Computed values

With r2SCAN+U (on a learned potential's structures, which DFT didn't relax again where its forces were small, with any size correction from that potential's own relaxations), we obtain for orthorhombic chromium vanadate (space group Cmcm) (ion: H, by: interstitial, directions: 1) (remark: here with no correction for the supercell's size) a lowest energy barrier for long-range migration of interstitial H of 0.209 eV.